Simulation summary

Calculations on intermetallic La3MnGa3 in C2/m with r2SCAN yield a bulk modulus K of 51 GPa.
Calculations on intermetallic TiCoNiRh in Pmmm with r2SCAN yield an absorptive part ε_2 of the interband dielectric function averaged from 800 to 2500 nm of 26.
With r2SCAN, we obtain for Mn8La21Si7C12 in Fm-3m a modulus of elasticity in shear of 40.8 GPa, an E-modulus of 102 GPa, a Poisson's ratio ν of 0.25, a theoretical density of 5.79 g/cm³, a bulk modulus −V(∂P/∂V) of 66.6 GPa and a universal anisotropy of 0.04.
With r²SCAN and r²SCAN+rVV10, we obtain for Ag2BaGeSe4 in I222 a static dielectric constant of 12.2.